Simulation summary

Rb2NaAgTi2O6 (C2); PET-OMAD-S (machine-learned potential); volume of the unit cell (24 atoms) 360.2 Å³
C6H18ClN3O7S (P31c); r²SCAN+rVV10; unit cell volume (Z = 2) 563.0 Å³; volume per atom 7.820 Å³